AlCu5Ge [P4/mmm] was studied in r²SCAN (remark: metallic, and in good metals electrons carry most of the heat), where its B/G equals 3.05, its longitudinal sound velocity equals 5.03 km s⁻¹, its shear sound velocity equals 2.40 km s⁻¹, its Debye-averaged speed of sound equals 2.70 km s⁻¹, its Debye temperature equals 340 K and its κL,min equals 0.98 W/m·K. GaO6Sr2V [Fm-3m] was studied in r²SCAN, where its B/G equals 1.69, its longitudinal sound velocity equals 7.60 km s⁻¹, its shear sound velocity equals 4.37 km s⁻¹, its Debye-averaged speed of sound equals 4.85 km s⁻¹, its Debye temperature equals 642 K and its κL,min equals 1.8 W/m·K. Within r²SCAN, Mo4Ta2TiW2 [C2/m] (remark: metallic, and in good metals electrons carry most of the heat) is found to have a B/G of 2.38, a longitudinal sound velocity of 5.36 km s⁻¹, a shear sound velocity of 2.78 km s⁻¹, a Debye-averaged speed of sound of 3.11 km s⁻¹, a Debye temperature of 366 K and a κL,min of 0.95 W/m·K. CoS2Ti6 [P-62m] was studied in r²SCAN (remark: metallic, and in good metals electrons carry most of the heat), where its B/G equals 1.74, its longitudinal sound velocity equals 7.27 km s⁻¹, its shear sound velocity equals 4.15 km s⁻¹, its Debye-averaged speed of sound equals 4.61 km s⁻¹, its Debye temperature equals 564 K and its κL,min equals 1.5 W/m·K.